Task: estimate the GGA-PBE result for K2PdBi2 (space group Cmcm) (no spin).
Answer: density 5.22 g/cm³, cohesive energy 2.42 eV/atom and states at Fermi level 0.46 per eV per atom

Task: estimate the GGA-PBE result for InAlPSb (space group Pmm2).
Answer: density 4.373 g/cm³, mean distance to the nearest neighbour 2.550 Å, lattice constant a 4.249 Å, lattice constant b 4.324 Å, lattice constant c 6.086 Å and mean distance from P to its 4 nearest neighbours 2.539 Å

Task: estimate the Tersoff (force field) result for wurtzite BeO (space group P63mc) (+2.25% shear strain between [0001] and [11-20]).
Answer: energy relative to the unstrained cell 1.915 meV/atom and shear stress 3.664 GPa

Q: What does PET-MAD-S 1.6 (machine-learned potential) give for NbW$_{3}$ (space group Pm$\bar{3}$m)?
A: The formation energy is 0.55 eV/atom.

Task: estimate the GGA-PBE result for Mn$_{5}$Si$_{3}$ (space group P6$_{3}$/mcm).
Answer: formation energy -0.32 eV/atom
As measured, it has a formation enthalpy of -48 kcal/mol, or -0.26 eV/atom (D88, 298 K).

Task: estimate the r²SCAN+rVV10 result for CsTlO (space group C2/m).
Answer: density 7.13 g/cm³ and cohesive energy 3.13 eV/atom

Q: What does PET-OMat-S (machine-learned potential) give for SrCdGe (space group P$\bar{6}$m2)?
A: The elastic constant C44 is 17.60 GPa, the Poisson's ratio (Hill average) is 0.263, the longitudinal speed of sound in a polycrystal is 3.586 km/s, the transverse speed of sound in a polycrystal is 2.034 km/s and the elastic Debye temperature is 220.9 K.

Q: What does GFN1-xTB (tight binding) give for InAlP$_{2}$ (space group P$\bar{4}$m2)?
A: The volume is 23.8 Å³/atom.

Task: estimate the vdW-DF-C09 result for MgSiAs2 (space group R-3m).
Answer: density of states within about 0.4 eV of the Fermi level 0.371 states/eV per atom

Q: What does r²SCAN give for Rb$_{2}$K$_{2}$RhO$_{4}$ (space group C2/m)?
A: The density is 3.84 g/cm³, the energy above competing phases is 0 meV/atom and the cohesive energy is 3.52 eV/atom.

Q: What does PBE+D3(BJ) give for a 2D sheet of HfSn$_{3}$Se$_{8}$ (space group P2/m) (1 monolayer)?
A: The cleavage energy is 0.36 J/m2.

Q: What does PET-OMAD-S+D3(BJ) (machine-learned potential) give for a sheet of stibnite Sb2S3 (space group Pnma) (2 layers)?
A: The cleavage energy is 0.86 J/m2.

Task: estimate the r²SCAN result for epsilon-FeO(OH) (space group Pmn21).
Answer: formation energy -1.44 eV/atom
Measurements on FeO(OH) (goethite, Pnma) find a formation enthalpy of -559.33 kJ/mol (298.15 K).

Q: What does r²SCAN+rVV10 give for Rb2PdI6 (space group I4/mmm)?
A: The magnetic moment is 0.00 μB/atom.

Task: estimate the r²SCAN, for the best-conducting or the mean polarisation result for Ti4MoC5 (space group R-3m).
Answer: energy of the lowest plasmon for the best-conducting or the mean polarisation 12.25 eV

Q: What does linear response in PBEsol give for GaAl (space group P6$_{3}$/mmc)?
A: The electron-phonon coupling λ is 0.75.

Q: What does r²SCAN+rVV10 give for Th$_{2}$ZrN$_{3}$Br$_{3}$ (space group Pmmn)?
A: The electrons' least distance to the next band, among the states near their edge is 1.45 eV, the holes' least distance to the next band, among the states near their edge is 0.00 eV, the distance from the electrons' edge to the other spin's is 0.00 eV, the distance from the holes' edge to the other spin's is 0.00 eV and the mean electron mass within the layers is 0.30 mₑ.

Task: estimate the r²SCAN result for HfMn2Ge2 (space group I4/mmm).
Answer: magnetic moment 0.98 μB/atom

Task: estimate the LDA result for ZrRuNiSi$_{2}$ (space group I$\bar{4}$m2).
Answer: formation energy -0.84 eV/atom

Q: What does r²SCAN+rVV10 give for HgZnGeSe4 (space group P-42c)?
A: The density is 6.12 g/cm³ and the cohesive energy is 2.87 eV/atom.

Task: estimate the GW (G₀W₀@PBE) result for antifluorite Li2S (space group Fm-3m).
Answer: calculated band gap 5.10 eV

Task: estimate the GGA-PBEsol result for the Ga$_{2}$AlP$_{2}$As (11$\bar{2}$0) surface (space group P3m1) (3.9 Å thick film).
Answer: surface ionization energy 5.61 eV

Q: What does GGA-PBE give for Cs$_{2}$BaEuCl$_{6}$ (space group P2$_{1}$/c)?
A: The formation energy is -2.33 eV/atom.

Task: estimate the revPBE result for MgPb2S2Se (space group Immm) (-3.6% biaxial strain in the (001) plane, other dimensions held).
Answer: calculated smallest direct gap 1.093 eV